Electron carriers in orthorhombic Ba₂MgP₂ in Cmc2₁ was studied in r2SCAN + SOC, where its maximum power factor per unit relaxation time (PF/τ) at 300 K equals 5.3 ×10¹⁰ W/(m K² s), its maximum power factor per unit relaxation time (PF/τ) at 600 K equals 18 ×10¹⁰ W/(m K² s) and its maximum power factor per unit relaxation time (PF/τ) at 900 K equals 33 ×10¹⁰ W/(m K² s).
amorphous As₂₀Si₂₇Te₅₃ was studied in r2SCAN+rVV10 (remark: a learned potential made the glass), where its phonon heat capacity C_v(500 K) in the harmonic approximation equals 0.269 J/(g K) and its phonon heat capacity C_v(600 K) in the harmonic approximation equals 0.271 J/(g K).
Al on Si's site next to Si on C's site in 4H-SiC in P63mc was studied in HSE06 (remark: Al_Si–Si_C(+4) may not be converged), where its metastable (3+/4+) charge transition level above the VBM equals 0.54 eV and its metastable (3+/4+) charge transition level below the CBM equals 2.60 eV.
Within PBEsol, a lead-for-scandium substitution (PbSc) in monoclinic CaScAuTe₃ in P2₁/m (sublattice concentration 1/4) is found to have a length of lattice vector a of 8.125 Å, a cell parameter along the b axis of 4.159 Å, a lattice parameter c of 9.948 Å, an average distance from the dopant site to its 8 nearest neighbors of 3.254 Å and a change in average atomic volume of 4.233 %.
Within r2SCAN + SOC, electron carriers in orthorhombic K₂PdS₂ in Immm (remark: The undoped crystal's own electrons and holes change the coefficient by 10 μV/K or more up to 10¹⁸ per cm³ at 900 K, and the second set's often at heavier doping and lower temperature too. Those values hang on the gap, and on giving electrons and holes the same relaxation time. r2SCAN usually makes a gap too narrow. HSE06 gives these bands a gap of 2.24 eV) is found to have a maximum power factor per unit relaxation time (PF/τ) at 300 K of 25 ×10¹⁰ W/(m K² s), a maximum power factor per unit relaxation time (PF/τ) at 600 K of 49 ×10¹⁰ W/(m K² s) and a maximum power factor per unit relaxation time (PF/τ) at 900 K of 69 ×10¹⁰ W/(m K² s).
Within r2SCAN+U, rhombohedral CaCrF₆ in R3̄ is found to have a zz component of the Ca electric-field-gradient tensor in its principal axis system of -0.39 ×10²¹ V/m², a η_Q(Ca) of 0.00, a Ca quadrupolar coupling magnitude of 0.381 MHz, a maximum calcium nuclear quadrupole resonance (NQR) frequency of 0.082 MHz, a zz component of the Cr electric-field-gradient tensor in its principal axis system of 10.7 ×10²¹ V/m² and a η_Q(Cr) of 0.00.
Within PBEsol, higher manganese silicide Mn₁₅Si₂₆ is found to have a ΔH_f of -0.52 eV per atom.
monoclinic La₃Ni₄In₇ in C2/m was studied in r²SCAN, where its mean atomic volume equals 21.7 Å3/atom.
monoclinic BeP₂ in P2₁/c (calculated at 300 K) was studied in r²SCAN, where its 100 × F_cubic/F_harmonic at classical thermal displacements equals 14, its four-phonon scattering as a percentage of all scattering of heat-carrying phonons equals 4 and its off-diagonal contribution to lattice thermal conductivity in percent equals 0.00.
the Na₃P(101̄0)/CdF₂(111) heterojunction was studied in r2SCAN+rVV10 with HSE06 band edges, where its VBO (Na₃P − CdF₂) equals 5.23 eV and its CBO (Na₃P − CdF₂) equals 1.17 eV.
Electron carriers in orthorhombic Sb₂S₃ was studied in PBEsol on HSE06 bands + SOC, where its a-axis drift mobility (300 K) equals 7.4 cm2/V·s, its 300 K charge-carrier drift mobility parallel to the b-axis equals 73 cm2/V·s and its drift mobility μ_c along c at T = 300 K equals 13 cm2/V·s.
Within PBE0, the complex formed by a strontium-for-zirconium substitution and an aluminum-for-zirconium substitution (SrZr–AlZr) in monoclinic ZrO₂ (remark: the host may rearrange around Al_Zr–Sr_Zr(-1); the host may rearrange around Sr_Zr(0)) is found to have a pair binding energy (positive means attraction) for (Al_Zr-Sr_Zr)′ from Al_Zr′ + Sr_Zr× of 1.65 eV.
Within HSE06, tetragonal CeGdCu₂O₂S₂ in P4mm is found to have a calculated electronic band gap of 2.51 eV.
Within r²SCAN, tetragonal Mn₂Ni₉Ir in P4/mmm is found to have a calculated electronic band gap of 0.00 eV.
tetragonal Cs₂MgCdBi₂ in P4̄m2 was studied in HSE06, where its calculated electronic band gap equals 0.43 eV.
Within r2SCAN + SOC, monoclinic Ba₂SnSbAs in P2₁/m (remark: The undoped crystal's own electrons and holes change the coefficient by 10 μV/K or more up to 10¹⁹ per cm³ at 300 K, up to 10²⁰ at 600 K and up to 10²⁰ at 900 K, and the second set's often at heavier doping and lower temperature too. Those values, of which some even have their sign reversed, hang on the gap, and on giving electrons and holes the same relaxation time. r2SCAN usually makes a gap too narrow. HSE06 gives these bands a gap of 0.28 eV) is found to have a S_undoped(300 K) with DOS scattering of -209 uV/K, a S_undoped(600 K) with DOS scattering of -152 uV/K and a S_undoped(900 K) with DOS scattering of -126 uV/K.
orthorhombic FeCoB₂ in Imm2 was studied in MACE-MPA-0 (machine-learned potential), where its minimum optical phonon frequency ω_min at the Γ point (imaginary modes negative) equals 219.3 cm-1.
Within r²SCAN, Ca2MnGaSe5 in Cmc21 is found to have a N(E_F) of 0.19 per eV per atom.
trigonal Sr₂Bi₂Te₅ in P3̄m1 was studied in r2SCAN+rVV10 and r2SCAN, where its α_e equals 0.771, its conduction-band polaron binding energy equals 11 meV, its electron polaron effective mass equals 0.24 m₀ and its ⟨ħω_LO⟩ equals 14 meV.
RbMgMnCl6 in C2 was studied in HSE06, where its minimum nearest-neighbour distance equals 2.298 Å.
hexagonal RaMnO₃ in P6₃/mmc was studied in HSE06, where its calculated minimum vertical gap between the valence and conduction bands equals 3.95 eV and its calculated band gap in the presence of spin-orbit coupling equals 3.95 eV.
Electron carriers in trigonal Ca₃TeSe₂ in P3̄m1 was studied in r2SCAN + SOC, where its maximum power factor per unit relaxation time (PF/τ) at 300 K equals 11 ×10¹⁰ W/(m K² s), its maximum power factor per unit relaxation time (PF/τ) at 600 K equals 29 ×10¹⁰ W/(m K² s) and its maximum power factor per unit relaxation time (PF/τ) at 900 K equals 52 ×10¹⁰ W/(m K² s).
Within r2SCAN+U, trigonal SrNi₂F₆ in P3̄1m is found to have a pressure coefficient of the band gap dE_g/dP of 6.3 meV/GPa, a calculated band gap volume deformation potential of -0.49 eV, a calculated hydrostatic deformation potential of the lowest direct gap (dE/d ln V) of -0.49 eV, a d ln M/d ln V of -0.01 and a bulk modulus (K) of 77.9 GPa.
Within HSE06 + SOC, electron carriers in hexagonal YMgGa in P6̄2m is found to have a Seebeck coefficient α for a doping density of 1e+18/cm³ at 900 K of -28 uV/K, a Seebeck coefficient α for a doping density of 1e+19/cm³ at 900 K of -28 uV/K, a Seebeck coefficient α for a doping density of 1e+20/cm³ at 900 K of -32 uV/K and a Seebeck coefficient α for a doping density of 1e+21/cm³ at 900 K of -52 uV/K.
Within r2SCAN + SOC, hole carriers in trigonal HoH₃ (remark: The undoped crystal's own electrons and holes change the coefficient by 10 μV/K or more up to 10¹⁹ per cm³ at 300 K, up to 10¹⁹ at 600 K and up to 10²⁰ at 900 K, and the second set's often at heavier doping and lower temperature too. Those values hang on the gap, and on giving electrons and holes the same relaxation time. r2SCAN usually makes a gap too narrow. In the DFT code and without spin-orbit coupling, HSE06 gives these bands a gap of 0.18 eV) is found to have a maximum power factor per unit relaxation time (PF/τ) at 300 K of 2.3 ×10¹⁰ W/(m K² s), a maximum power factor per unit relaxation time (PF/τ) at 600 K of 5.9 ×10¹⁰ W/(m K² s) and a maximum power factor per unit relaxation time (PF/τ) at 900 K of 11 ×10¹⁰ W/(m K² s).
double half-Heusler Ti₂Ni₂InSb was studied in r²SCAN, where its energy spacing of the two uppermost valence bands equals 0.00 eV.
A sulfur-site vacancy (VS) in orthorhombic Nb₂PS₁₀ in P2₁2₁2 (on the 4c site with fractional coordinates (0.17, 0.11, 0.6)) was studied in r2SCAN+rVV10 with HSE06 band edges (remark: From another starting structure this defect rearranged the whole cell, so a lower form exists, its energies are upper limits, and its levels may be wrong), where its zero-phonon line energy E_ZPL for capture of a hole by the defect with charge -1 equals 2.14 eV, its Franck-Condon shift d_FC for capture of a hole by a center of charge -1 equals 0.11 eV, its average phonon energy ⟨ħω⟩ for hole trapping at a defect of charge -1 equals 39 meV, its lower limit on the Huang–Rhys factor for hole capture by a center of charge -1 equals 2.8, its classical activation energy for non-radiative capture of a hole by the defect with charge -1 equals 9.46 eV and its photoluminescence peak energy for radiative recombination of a valence-band hole with the defect in charge state -1 equals 2.03 eV.
Within r²SCAN, monoclinic Ti₈ZnSb₂ in C2/m is found to have a number of 3d electrons per titanium atom in filled states of 3.0, a normalized first moment of the occupied Ti 3d projected density of states about E_F of -1.26 eV, a number of 3d electrons per zinc atom in filled states of 9.9, a normalized first moment of the occupied Zn 3d projected density of states about E_F of -6.89 eV, a number of 5s electrons per antimony atom in filled states of 1.6 and a normalized first moment of the occupied Sb 5s projected density of states about E_F of -10.36 eV.
Within TASK, cubic CaCdSi in F4̄3m (constrained to the CaMgSi lattice) is found to have a calculated electronic band gap of 1.22 eV.
Within PBEsol, monoclinic Sc₂WC₂ in C2/c (remark: without LO-TO splitting) is found to have a highest phonon wavenumber at q = 0 (without LO–TO splitting) of 740 cm-1.
orthorhombic Y₂Cu₂Ag in Cmmm was studied in r²SCAN, where its unscreened free-carrier plasma energy ħω_p equals 4.48 eV, its lowest unscreened intraband plasma energy over electric-field directions equals 3.91 eV, its energy of the lowest plasmon mode equals 11.81 eV, its quasi-static Q_LSPR (−ε_1/ε_2) at 633 nm equals 0.92, its solar absorptance of an opaque sample equals 35 % and its VLT (10 nm film) equals 46 %.
Ca3Pt4Al7 in C2/m was studied in r²SCAN, where its L* value equals 83, its redness (a*) equals 1, its CIELAB b* equals 2 and its colour coordinate C* (CIELAB) equals 2.